DFT results

TaMo3Se4S2Te2 (space group Cm)
functional: r2SCAN+D3(BJ)
mean interatomic distance between selenium and its 3 nearest neighbouring atoms: 2.546 Å
mean interatomic distance between sulfur and its 3 nearest neighbouring atoms: 2.418 Å